First-principles data

At the PBEsol+DMFT level, Sn2Fe3 [R-3m] (+3% uniaxial strain along [0001]) shows a Sommerfeld constant of 131.15 mJ/(mol K²).
According to r2SCAN, CdLiNa6 [C2/m] has a formation energy relative to the convex hull of 61 meV atom⁻¹, a cohesion energy of 1.14 eV atom⁻¹, a density of states at the Fermi level of 0.45 per eV per atom, a γ_bare of 8.56 mJ/(mol K²) and a mass density of 1.68 g/cm3.